First-principles data

LaV3O9 (C2221), holes; r²SCAN + spin-orbit coupling; thermopower at 600 K for a doping level of 1e+18 cm⁻³: 763 uV/K; thermopower at 600 K for a doping level of 1e+19 cm⁻³: 564 uV/K; thermopower at 600 K for a doping level of 1e+20 cm⁻³: 365 uV/K; thermopower at 600 K for a doping level of 1e+21 cm⁻³: 163 uV/K
FeSnPb2O6 (R-3), R-3 order with 100% unlike pairs; rVV10 (remark: doubtful); ΔHf: -1.42 eV per atom
Fe4Ni5Zn (Pmmm); r²SCAN; saturation magnetisation μ_0M_s: 1.50 T; P(EF): -47 %
Pt3Ho (Pm-3m, no. 221); MACE-MPA-0 (a learned potential that was trained on PBE), at its own relaxed structure and not DFT's; ΔHf: -1.05 eV per atom
TmErK2Te4 (P2/m, no. 10); r²SCAN+rVV10; ΔHf: -1.63 eV per atom
AsOBr (C2, no. 5); r²SCAN+rVV10; stiffness matrix element C44: 10.9 GPa; stiffness matrix element C55: 10.7 GPa; stiffness matrix element C66: 2.9 GPa; stiffness matrix element C15: -6.3 GPa; stiffness matrix element C25: -0.3 GPa; stiffness matrix element C35: -6.5 GPa
Si4N2O5 glass, Ni interstitial defect (Ni_{i}), average over sites; r²SCAN (remark: the same calculation in HSE06 failed its lab check in oxides; a learned potential made the glass); (2+/+) double donor level above the valence band: 0.12 eV; (+/0) donor level above the valence band: 1.99 eV
Ga12FeY4 (Im-3m, no. 229); r²SCAN; Y 4d partial density of states at the Fermi level per eV per Y atom: 0.25; Fe 3d partial density of states at the Fermi level per eV per Fe atom: 0.81; Ga 4s partial density of states at the Fermi level per eV per Ga atom: 0.053; Ga 4p partial density of states at the Fermi level per eV per Ga atom: 0.15
Ga3NiLa4 (Pmm2, no. 25), neutral missing La atom (v_{La}) (17-fold site), simulation box of 32 atoms; r²SCAN+rVV10; near-Fermi-level density of states (DOS, window half-width ≈ 0.4 eV): 0.896 states/eV per atom
HfO2 (210) [Pca21]/Ta2O5 (100) [C2/c] heterojunction; r²SCAN+rVV10 with HSE06 band edges; valence-band offset (film minus the substrate): 0.72 eV; conduction-band offset (film minus the substrate): 2.08 eV
Mg4SiGeO8 (F-43m, no. 216); HSE; theoretical band gap: 5.94 eV
Li2MgMn3O8 (P4332); r²SCAN+U; theoretical lowest direct bandgap: 2.64 eV
IrFe3Hf4 (P4/mmm, no. 123); GGA-PBEsol; near-Fermi-level density of states (DOS, window half-width ≈ 0.4 eV): 0.627 states/eV per atom; spin polarisation near the Fermi level: 32.32 %; maximum site-projected spin moment: 0.552 μB; MAE (positive for easy axis): -0.001 meV per atom; uniaxial magnetocrystalline anisotropy constant Ku (positive for easy axis): -0.013 MJ/m³; orbital moment m_orb of the most strongly magnetic element: 0.013 μB
LaCaSi2 (Amm2, no. 38); WC; near-Fermi-level density of states (DOS, window half-width ≈ 0.2 eV): 0.658 states/eV per atom; average vF: 2.965 10⁵ m/s
Al4Ga2La (Cmmm, no. 65); r²SCAN; number of electrons in occupied 4p states per Ga atom: 2.2; normalized first moment of the occupied Ga 4p projected density of states about EF: -3.36 eV; number of electrons in occupied 3p states per Al atom: 2.0; normalized first moment of the occupied Al 3p projected density of states about EF: -4.28 eV
ScAs3O9 (Cc, no. 9); r²SCAN (remark: signs depend on the cell's orientation); electro-optic tensor element r42: 1.89 pm/V; electro-optic tensor element r23: 1.87 pm/V; electro-optic tensor element r11: 1.16 pm/V; electro-optic tensor element r33: -0.87 pm/V; electro-optic tensor element r13: -0.74 pm/V; electro-optic tensor element r21: 0.52 pm/V
Cu3Au (100) [Pm-3m] deposited on CaO2 (001) [I4/mmm]; r²SCAN+rVV10 (remark: this method failed a lab check: work of separation); work of separation per unit area: 3.21 J/m2
ZnAl2S4 (R-3m); vdW-DF3-opt2; minimum optical phonon frequency ω_min at the Γ point (imaginary modes negative): 54.28 cm⁻¹
amorphous Zr62Ni21Cu17; r²SCAN (remark: a learned potential made the glass; this method failed its lab check); total thermal conductivity at 600 K: 9.83 W/(m·K)
RbLiS (P4/nmm); PET-OMAD-S (machine-learned potential) (remark: without LO-TO splitting); highest-frequency Γ mode without LO–TO splitting: 382 cm⁻¹
Zn4MoZr (F-43m, no. 216), Mn incorporated on the Mo sublattice (Mn_{Mo}), substituted fraction x = 1/4; LDA (remark: doubtful: it includes the strain energy of another functional's geometry); energy of substitution: 0.71 eV
PbAg2O2 (C2/c, no. 15), holes in the valence band; r²SCAN + spin-orbit coupling; thermopower at 900 K for a doping level of 1e+18 cm⁻³: 752 uV/K; thermopower at 900 K for a doping level of 1e+19 cm⁻³: 555 uV/K; thermopower at 900 K for a doping level of 1e+20 cm⁻³: 358 uV/K; thermopower at 900 K for a doping level of 1e+21 cm⁻³: 167 uV/K
FeLa2NaO6 (P21/c, no. 14), element: O; r²SCAN+U; surface oxygen vacancy formation energy: 0.19 eV
beta-Si3N4 (P63/m, no. 176), temperature: 300; GGA-PBEsol; κL along the c axis at 300 K from the phonon BTE with PBEsol: 251.11 W/(m·K); vs measured: thermal conductivity 180 W/(m K) (β, single crystal, along c, single grain within a sintered ceramic, thermoreflectance microscopy)
PbI2 (0001) [P63mc]/Si (111) [Fd-3m] heterojunction; r²SCAN+rVV10 with HSE06 band edges; valence-band offset (film minus the substrate): -1.67 eV; conduction-band offset (film minus the substrate): -0.583 eV
RbAuF4 (I4/mcm); r²SCAN; theoretical direct gap Eg,dir with spin-orbit coupling included: 2.90 eV
Ag2Na2KBr5 (C2/m, no. 12); r²SCAN+rVV10; ΔHf: -1.26 eV per atom
HfTi3C4 (Pm-3m); r²SCAN; average volume per atom: 10.8 Å3/atom
Zn3AgLa2Ge4 (P-4m2, no. 115); r²SCAN; ΔHf: -0.52 eV per atom
HfHSeI (R3m, no. 160); r²SCAN+rVV10; energy above the hull (EAH): 0.0 meV per atom; E_coh per atom: 4.37 eV per atom; ρ_calc: 7.80 g cm⁻³; SOC-corrected formation energy: -1.062 eV per atom
RhCaSr3O6 (R-3c, no. 167); r²SCAN; rms displacement of Sr along c at 298 K: 0.075 Å; root-mean-square displacement of strontium perpendicular to the c axis at 298 K: 0.076 Å; rms displacement of Ca along c at 298 K: 0.064 Å; root-mean-square displacement of calcium perpendicular to the c axis at 298 K: 0.077 Å; rms displacement of Rh along c at 298 K: 0.054 Å; root-mean-square displacement of rhodium perpendicular to the c axis at 298 K: 0.058 Å
AgCd2TeO6 (P1); r²SCAN shifted to the HSE06 gap; theoretical excess of the optical onset over the energy gap: 0.07 eV; energy at which direct absorption first reaches 10 per micrometre: 1.99 eV; absorption coefficient at 589 nm from direct transitions: 30 per μm; ideal solar cell efficiency for a 0.5 μm thick absorber with direct absorption only: 19.4 %